r2SCAN meta-GGA run on monoclinic Pb3SnS4 (P21/m) finished: mean atomic volume = 26.5 Å^3/atom
r2SCAN meta-GGA run on rhombohedral FeAgZn2 (R-3m) finished: mean atomic volume = 14.3 Å^3/atom
DFT (PBEsol) run on rhombohedral NiMoF6 (R-3), uniaxially strained by +2.4% along [0001] finished: mean atomic volume = 12.7 Å^3/atom
r2SCAN meta-GGA run on tetragonal Ba2ScAgO4 (P4/mmm) finished: mean atomic volume = 17.9 Å^3/atom
DFT (PBEsol) run on delafossite PdCoO2 finished: mean atomic volume = 10.1 Å^3/atom
r²SCAN+rVV10 run on triclinic RbSb2Po4 (P-1) finished: mean atomic volume = 38.0 Å^3/atom
r2SCAN meta-GGA run on K5Na2LiSi8 (P21) finished: mean atomic volume = 28.8 Å^3/atom
DFT (PBEsol) run on Cs6CdTl6Ge6 (R-3) finished: mean atomic volume = 38.2 Å^3/atom